Calculated properties

| compound | space group | case | method | remark | result |
|---|---|---|---|---|---|
| Ge2Pd3Pt3Si | P-6, No. 174 | - | PET-OMAD-S (machine-learned potential) | - | bulk modulus B 189 GPa |
| BiS6Sc3 | P21/m, No. 11 | n-type conduction | r²SCAN + spin-orbit coupling | - | Seebeck coefficient at 600 K and a carrier concentration of 1e+18 cm⁻³ -658 uV/K; Seebeck coefficient at 600 K and a carrier concentration of 1e+19 cm⁻³ -460 uV/K; Seebeck coefficient at 600 K and a carrier concentration of 1e+20 cm⁻³ -266 uV/K; Seebeck coefficient at 600 K and a carrier concentration of 1e+21 cm⁻³ -95 uV/K |
| ScGaTeO6 | P321 | - | r²SCAN+rVV10 | - | V/N 11.0 Å³/atom |
| N12OP6Zn4 | I-43m, No. 217 | N_Zn center | r²SCAN with HSE06 band edges | - | (+2/+1) level relative to the valence band maximum 0.78 eV; (+2/+1) level's depth below the conduction band minimum 3.85 eV; (+1/0) level relative to the valence band maximum 1.24 eV; (+1/0) level's depth below the conduction band minimum 3.40 eV; (0/-1) level relative to the valence band maximum 2.02 eV; (0/-1) level's depth below the conduction band minimum 2.62 eV |
| CdAlSbTe | R3m | In on Cd's site, in the growth that favours it most | r²SCAN+rVV10 with HSE06 band edges | further charges may be stable | formation energy for E_F in the middle of the band gap 0.30 eV |
| I4/mmm Bi2O2Se(101) on Cmcm Ta3N5(023) | - | - | r²SCAN+rVV10 | - | ideal work of separation 1.02 J/m^2; d_min (film–substrate) 1.93 angstrom; interface dipole potential step ΔV -1.61 eV |
| CaCuO2 | Cmmm, No. 65 | V_Ca^{0} center, in the calcium-rich limit | r²SCAN | Another defect let the crystal relax to a form that is 9 meV per atom lower, so the crystal is unstable at 0 K, and these numbers are for the undistorted form | defect formation enthalpy ΔH_f 6.13 eV |
| Ti3TaN4 | Pm-3m | (100) surface | r²SCAN | on the TiTaN2 side of (100), O next to Ta, H to N and Ta | r2SCAN H2O* dissociation barrier 0.32 eV; DFT-r2SCAN transition-state energy for bond cleavage in H2O -0.38 eV |
| Ba2CuIr | R3m, No. 160 | +1.5% biaxial strain parallel to (0001) | PET-OMAD-S (machine-learned potential) | - | lowest ω_opt(Γ) (< 0 if imaginary) 52.64 cm⁻¹ |
| Fe2IrNi5 | Pbam, No. 55 | - | r²SCAN | - | V/N 11.4 Å³/atom |
| CsB5O6(OH)4·2H2O | C2/c, No. 15 | - | r²SCAN+rVV10 | - | shear modulus 8.0 GPa; Young's modulus E 21.9 GPa; Poisson's ratio ν 0.36; ρ 2.33 g/cm^3; incompressibility K 23.2 GPa; universal anisotropy factor A_U 12 |
| CsInO4RbSc | P2/m, No. 10 | - | GGA-PBEsol | - | hole eff. mass (directional harmonic avg.) 1.117 m_e; Voigt–Reuss–Hill shear modulus 49.96 GPa; Young's modulus (Voigt–Reuss–Hill average) 128.0 GPa; Poisson's ratio from the Hill-averaged bulk and shear moduli 0.281; longitudinal sound velocity v_l (polycrystalline) 5.281 km s⁻¹ |
| MnNbS4 | P2/m, No. 10 | - | r²SCAN+rVV10 | - | M_tot (monolayer) 3.81 μB per formula unit; single-layer thickness (outermost atoms, center to center) 2.85 angstrom; strain ε of the layer when freed from the bulk 0.0 %; bulk interlayer spacing 5.86 angstrom; minimum interatomic separation between neighbouring layers 3.56 angstrom |
| Zr6PdP2 | P-62m | - | r²SCAN | - | volume-normalised absorption cross-section of a small spherical particle in water over 400–700 nm 15 μm²/μm³; volume-normalised absorption cross-section of a small spherical particle in water over 700–1350 nm 4.0 μm²/μm³ |
| CaIn2Sb | I-4m2, No. 119 | - | r²SCAN+rVV10 | - | DOS at the Fermi level 0.37 per eV per atom |
| Al3FeSc3Sn2 | P-62m, No. 189 | - | r²SCAN + spin-orbit coupling | - | m_orb(Sc) for M ∥ c -0.004 μB; Sc orbital magnetic moment (spin quantization axis along b) -0.002 μB |
| In4GeS3 | I4/mmm | - | r²SCAN | - | shear modulus 34.1 GPa; Young's modulus E 87.6 GPa; Poisson's ratio ν 0.28; ρ 5.89 g/cm^3; incompressibility K 67.3 GPa; universal anisotropy factor A_U 0.04 |
| Cr2O3 | R-3c | - | r²SCAN with spin-orbit coupling in second variation | - | μ_orb of the most magnetic atom (r2SCAN) -0.023 μB |
| Co2MnO6 | Cmce, No. 64 | - | r²SCAN+U+rVV10 | - | Co 3d orbital occupancy per atom 6.9; DOS-weighted average of E − E_VBM over occupied Co 3d states -3.64 eV; Mn 3d orbital occupancy per atom 4.8; DOS-weighted average of E − E_VBM over occupied Mn 3d states -3.86 eV; O 2p orbital occupancy per atom 4.8; DOS-weighted average of E − E_VBM over occupied O 2p states -3.04 eV |
| CGe2PbSi2 | P3m1, No. 156 | +2% biaxial strain parallel to (11-20) | HSE | - | V/N 20.9 Å³/atom |
| Al4Ti4Zn | I4/mmm, No. 139 | - | r²SCAN | - | principal component of the electric field gradient at the titanium site 0.59 ×10²¹ V/m²; titanium electric field gradient (EFG) asymmetry parameter 0.20; magnitude of e²qQ/h at the Ti site 3.50 MHz; highest-frequency Ti NQR line 0.747 MHz; principal component of the electric field gradient at the zinc site 3.35 ×10²¹ V/m²; zinc electric field gradient (EFG) asymmetry parameter 0.00 |
| AcF2I | P-3m1, No. 164 | - | r²SCAN+rVV10 | - | energy per unit area required to peel a layer from the bulk 12.1 meV/Å^2; E_exfoliation 25 meV atom⁻¹; exfoliation energy from a more stable stacking 12.3 meV/Å^2 |
| hexagonal PdTe(10-10) on a trigonal Sb2Te(0001) substrate | - | - | r²SCAN+rVV10 | - | ideal work of separation 0.43 J/m^2; d_min (film–substrate) 3.09 angstrom; junction contact potential 0.65 eV |
| trigonal MgI2(0001) on a trigonal Te(10-10) substrate, fit 2 | - | - | r²SCAN+rVV10 | - | ideal work of separation 0.176 J/m^2; d_min (film–substrate) 3.76 angstrom; interface dipole potential step ΔV -0.123 eV |